Q: What does r2SCAN with HSE06 band edges give for the Sc_Mg defect in magnesite (MgCO3) (R-3c)?
A: The transition level above valence band (+1/0) is 5.65 eV, the transition level below conduction band (+1/0) is 1.52 eV, the transition level above valence band (0/-1) is 5.77 eV, the transition level below conduction band (0/-1) is 1.40 eV and the transition level above valence band (-1/-2) is 6.90 eV.

Task: estimate the r²SCAN result for CrB-type YGe (Cmcm).
Answer: colour CIELAB (L*) 70, colour CIELAB (a*) -2, colour CIELAB (b*) -4 and colour CIELAB (C*) 5

Task: estimate the r2SCANh result for rhombohedral Ga6In7SbP14 (R3).
Answer: volume 23 Å³ per atom

Q: What does r2SCAN+rVV10 give for monoclinic HoSmNCl3 (C2/m)?
A: The mean electron mass is 1.60 electron masses.

Task: estimate the r²SCAN result for Y5Rh4Ge10 (P4/mbm).
Answer: shear modulus 56.1 GPa, Young's modulus 145 GPa, Poisson ratio 0.29, density 7.26 g/cm³, hydrostatic bulk modulus 116 GPa and universal anisotropy index 0.17

Q: What does r2SCAN+rVV10 give for K(110) in contact with CuAl2-type W2B(101)?
A: The work of separation is 1.27 J/m², the work of adhesion (at most twice the metal's surface energy) is 0.26 J/m², the contact angle is 0 degrees and the spacing is 2.53 Å.

Q: What does r²SCAN give for tetragonal Ti-Nb-Ir compound TiNb4Ir5 (P4/mmm)?
A: The nearest neighbours (Ti–Ir) is 2.63 Å and the nearest neighbours (Nb–Ir) is 2.80 Å.

Task: estimate the r²SCAN result for trigonal Sc4B3Bi (P3m1) (remark: the magnetic order is undecided).
Answer: largest atomic moment 0.25 μB, magnetisation 0.05 T, size of the spin polarisation at Fermi level 6 % and lead of parallel spins over the best other order 0.0 meV per magnetic atom

Q: What does G₀W₀@r2SCAN give for orthorhombic calcium germanide Ca2Ge (Pnma)?
A: The calculated excess of the least direct gap over the band gap by G0W0, before the exciton is 0.00 eV.

Q: What does r2SCAN with HSE06 band edges give for Sn on S's site in SrSnS3 (Pnma) (site 4c at 0.47 0.25 0.1, in the growth that favours it most) (remark: further charges may be stable)?
A: The formation energy with Fermi level in mid gap is 2.32 eV.

Task: estimate the r²SCAN result for tetragonal Ag-In-Sn compound AgInSn2 (P4/mmm) ([100], [001] shear strain component = +4.5%).
Answer: lowest optical phonon at the zone centre (negative if imaginary) 21.62 cm⁻¹

Task: estimate the HSE result for Sc2In2Ga3N7 (R3m).
Answer: mean electron mass 0.31 electron masses

Q: What does r²SCAN give for monoclinic Sr3OS2 (C2/c)?
A: The mean electron mass is 0.63 electron masses.

Task: estimate the r²SCAN result for trigonal barium zirconium titanium oxide Ba3ZrTi2O9 (P-3m1) (remark: has imaginary modes).
Answer: electronic permittivity 5.41, refractive index 2.33, birefringence 0.005, reflectance below the gap 0.159, electronic polarisability 28.6 Å³ per formula unit and highest polar longitudinal frequency 743 cm-1

Task: estimate the MACE-MPA-0 (machine-learned potential) result for CaZnO2 (P3121).
Answer: lowest optical phonon at the zone centre (negative if imaginary) 34.27 cm⁻¹

Task: estimate the rev-vdW-DF2 result for tetragonal sodium zinc arsenide NaZnAs (P4/nmm).
Answer: density 4.44 g/cm³ and energy above competing phases -86 meV/atom

Task: estimate the r²SCAN result for BaSrSn2Br12 (R-3m).
Answer: mean electron mass 0.34 electron masses

Q: What does r²SCAN give for tetragonal Zr-Ru-Rh compound Zr3Ru2Rh (P4/mmm)?
A: The plasma frequency is 4.42 eV, the rms Fermi velocity is 5.27 ×10⁵ m/s, the resistivity times mean free path is 14.2 ×10⁻¹⁶ Ω m², the lowest plasma frequency is 4.33 eV, the highest plasma frequency is 4.46 eV and the resistivity times mean free path along best axis is 14.0 ×10⁻¹⁶ Ω m².

Q: What does r2SCAN+U+rVV10 give for monoclinic rubidium sodium titanium chloride Rb3NaTi2Cl9 (Cm)?
A: The energy above hull is 10 meV/atom and the density is 2.93 g/cm³.

Q: What does r2SCAN+U give for calcite-type VBO3?
A: The Curie temperature is 57 K, the mean field temperature is 79 K, the Curie Weiss temperature is 79 K, the magnon bandwidth is 43 meV, the spin wave stiffness is 43 meV Å² and the exchange stiffness is 0.77 pJ/m.
Measurements on VBO3 (R-3c) find a Curie temperature of 32.5 K (calcite type).

Q: What does HSE give for BaCaTe2 (R-3m)?
A: The calculated band gap is 2.1 eV.

Q: What does r2SCAN+U give for monoclinic NpRb2O2Cl4 (C2/m)?
A: The energy above hull is 0.0 meV/atom and the density is 4.01 g/cm³.

Task: estimate the HSE result for the Nd_W defect in orthorhombic WO3 (Pbcn) (remark: 4f levels left out).
Answer: transition level above valence band (-1/-3) 1.56 eV and transition level below conduction band (-1/-3) 1.32 eV

Task: estimate the r2SCAN with HSE06 band edges result for the O_i defect in rhombohedral barium vanadium oxide Ba3V2O8 (R-3m).
Answer: zero phonon line (hole capture at charge -1) 3.19 eV, relaxation energy (hole capture at charge -1) 2.27 eV, emission peak if radiative (hole capture at charge -1) 0.91 eV and emission width at 300 K (hole capture at charge -1) 0.86 eV